Simulation summary

PET-OMat-S (machine-learned potential) predicts that Sc4AlRu3 (Im-3m) has a unit cell volume (16 atoms) of 274.1 Å³.
PET-OMat-S (machine-learned potential) gives SrCaO4 (C2) a unit cell volume of 172.4 Å³, a number of formula units Z of 2 and a volume per atom of 14.36 Å³.
HSE06 predicts that hexagonal V₂CN (P6̄m2, #187) has a unit cell volume of 39.76 Å³ and a number of formula units Z of 1.
PET-OMAD-S (machine-learned potential) predicts that tetragonal Al₂CuSbSe₂ (I4̄m2, #119) has a unit cell volume (Z = 2) of 284.5 Å³.
LDA predicts that cubic strontium tin oxide has a unit cell volume of 65.74 Å³ and a number of atoms in the cell of 5.
AM05 predicts that cubic La₆C₂SnSb (Fm3̄m, #225) has a unit cell volume of 1082 Å³, a number of formula units Z of 4 and a volume per atom of 27.04 Å³.
r2SCAN+U predicts that monoclinic Mo₂FeCaO₈ (P2/c, #13) has a unit cell volume of 283.9 Å³ and a number of atoms in the cell of 24.
BEEF-vdW gives hexagonal GaAgSc (P6̄2m, #189) a unit cell volume (9 atoms) of 171.1 Å³ and a volume per atom of 19.01 Å³.
BLYP gives monoclinic NaAsS₂ (P2₁/c, #14) (remark: it relaxed far from the starting structure) a unit cell volume (16 atoms) of 429.8 Å³.
HSE06 gives orthorhombic Al₂GaBP₄ (Pmm2, #25) a unit cell volume of 143.7 Å³ and a number of formula units Z of 1.
PBEsol predicts that monoclinic Nb₂ZrHf₃C₃N₃ (Pm, #6) has a unit cell volume of 138.0 Å³, a number of atoms in the cell of 12 and a volume per atom of 11.50 Å³.
MACE-MPA-0 (machine-learned potential) predicts that trigonal InCuAg₂ (P3m1, #156) has a unit cell volume of 73.08 Å³ and a number of atoms in the cell of 4.
WC gives AgIn4 (I4/mmm) a unit cell volume of 236.0 Å³ and a number of atoms in the cell of 10.
MACE-MPA-0 (machine-learned potential) gives tetragonal Ru₄NbHfTi₂ (P4/mmm, #123) a unit cell volume of 124.3 Å³ and a number of atoms in the cell of 8.
LDA gives trigonal Nb₄CS₃ (P3m1, #156) a unit cell volume of 224.8 Å³ and a number of formula units Z of 2.
PBEsol predicts that tetragonal FeCeGe₃ (I4mm, #107) has a unit cell volume (Z = 2) of 175.5 Å³.